Compound	Space group	Theory	Result
orthorhombic GeBi2Se2Te2	Imm2, no. 44	GGA-PBE	unit cell volume (14 atoms) 459.0 Å³
Hf2NbTa2C5	Imm2	PET-OMAD-S (machine-learned potential)	unit cell volume (Z = 2) 228.3 Å³